Simulation summary

Task: estimate the r2SCAN+D3(BJ) result for ZrTe2 (zirconium(IV) telluride) [R-3m, #166].
Answer: volume of the unit cell (hexagonal axes, 9 atoms) 287.5 Å³ and volume per atom 31.94 Å³

Q: What does PBE0 give for K2PtH4 [P4/mmm]?
A: The volume of the conventional unit cell (Z = 1) is 127.5 Å³ and the volume per atom is 18.22 Å³.

Task: estimate the DFT-PBEsol result for InSn intermetallic [P63/mmc, #194].
Answer: unit cell volume 113.2 Å³ and number of formula units Z 2

Task: estimate the DFT-HSE06 result for post-perovskite magnesium metasilicate.
Answer: volume of the unit cell (20 atoms) 161.6 Å³

Task: estimate the DFT-HSE06 result for beryllium zinc telluride (BeZn2Te3) [P3m1, #156].
Answer: cell volume V 160.6 Å³, number of atoms in the cell 6 and volume per atom 26.76 Å³

Task: estimate the AM05 result for SnF2 [Fm-3m].
Answer: volume of the unit cell 198.1 Å³ and number of atoms in the cell 12

Task: estimate the PET-OMAD-S (machine-learned potential) result for indium aluminum antimonide (In2Al3Sb5) [R3m, #160].
Answer: unit-cell volume (hexagonal axes) 936.2 Å³ and number of atoms in the cell 30

Task: estimate the DFT-r2SCAN result for LiCNS [R3m, #160].
Answer: unit cell volume (hexagonal axes) 245.0 Å³, number of formula units Z 3 and volume per atom 20.42 Å³

Q: What does DFT-PBE give for calcium indium arsenide (CaInAs) [P63/mmc, #194]?
A: The unit-cell volume is 158.4 Å³, the number of atoms in the cell is 6 and the volume per atom is 26.39 Å³.

Q: What does DFT-r2SCAN give for alpha-YDS [P-1, #2]?
A: The unit-cell volume (44 atoms) is 525.8 Å³ and the volume per atom is 11.95 Å³.

Task: estimate the DFT-PBEsol result for CaF2-type platinum dialuminide.
Answer: unit cell volume (12 atoms) 205.0 Å³

Q: What does DFT-r2SCAN give for barium osmium fluoride (BaOsF6) [R-3, #148]?
A: The cell volume V (hexagonal axes) is 344.4 Å³ and the number of atoms in the cell is 24.

Q: What does SevenNet-l3i5 (machine-learned potential) give for NbAuAl [P-6m2]?
A: The unit cell volume (3 atoms) is 50.88 Å³.

Q: What does DFT-r2SCAN give for UCo intermetallic [I213, #199]?
A: The cell volume V (16 atoms) is 245.1 Å³ and the volume per atom is 15.32 Å³.

Task: estimate the DFT-r2SCAN result for GeSiS3 [P21/c, #14].
Answer: conventional cell volume (20 atoms) 492.0 Å³

Q: What does PET-MAD-S 1.6+D3(BJ) (machine-learned potential) give for Bi4As2Se3 [P-3m1]?
A: The conventional cell volume (9 atoms) is 250.2 Å³ and the volume per atom is 27.80 Å³.

Task: estimate the PET-OMat-S+D3(BJ) (machine-learned potential) result for InSbTeSSe [Pm, #6].
Answer: cell volume V (Z = 2) 291.7 Å³

Task: estimate the r2SCAN+rVV10 result for Cs3K3Ba4Ta2O12 [F222, #22].
Answer: unit-cell volume 1880 Å³ and number of formula units Z 4

Task: estimate the DFT-PBEsol result for TiVTc4 intermetallic [P4/mmm, #123].
Answer: volume of the unit cell 83.76 Å³ and number of formula units Z 1

Task: estimate the DFT-r2SCAN result for potassium actinium ruthenium oxide (KAc2RuO5) [P4/mbm, #127].
Answer: unit cell volume 308.9 Å³ and number of formula units Z 2

Q: What does DFT-PBEsol give for ScPtCuIn [F-43m]?
A: The volume of the conventional unit cell (16 atoms) is 266.0 Å³ and the volume per atom is 16.63 Å³.

Task: estimate the r2SCAN+U result for FeSbO4 (iron(III) antimonate) [I41md, #109].
Answer: unit cell volume (Z = 4) 266.2 Å³

Q: What does vdW-DF-C09 give for strontium calcium palladium silicide (SrCaPd2Si2) [P4mm, #99]?
A: The unit-cell volume is 127.1 Å³ and the number of formula units Z is 1.

Q: What does DFT-HSE06 give for Zr4Al7B [P-6m2]?
A: The unit-cell volume (12 atoms) is 205.1 Å³.

Task: estimate the DFT-r2SCAN result for magnesium hafnium nitride (MgHf3N4) [Pm-3m, #221].
Answer: unit-cell volume 90.24 Å³, number of atoms in the cell 8 and volume per atom 11.28 Å³

Task: estimate the MACE-MPA-0 (machine-learned potential) result for Cd4SSeTe2 [Pm, #6].
Answer: unit-cell volume 256.9 Å³, number of atoms in the cell 8 and volume per atom 32.12 Å³

Q: What does DFT-r2SCAN give for ZnAlAsS [R3m]?
A: The unit cell volume (hexagonal axes, 12 atoms) is 255.4 Å³.

Q: What does DFT-PBEsol give for Au2CuSn3 intermetallic [P-3m1, #164]?
A: The unit cell volume (12 atoms) is 253.0 Å³ and the volume per atom is 21.09 Å³.

Task: estimate the DFT-r2SCAN result for Cd3InCr8AsSe3S12 [Pm, #6].
Answer: unit cell volume (Z = 1) 565.0 Å³

Task: estimate the PBEsol+D3(BJ) result for MgZn8 intermetallic [I4/mmm, #139].
Answer: cell volume (18 atoms) 252.1 Å³

Q: What does EAM (force field) give for WPd4 intermetallic [I4/m, #87]?
A: The conventional cell volume is 155.5 Å³ and the number of atoms in the cell is 10.

Q: What does PET-OMAD-S+D3(BJ) (machine-learned potential) give for zinc-blende indium(III) antimonide [F-43m, #216]?
A: The unit cell volume (8 atoms) is 266.7 Å³.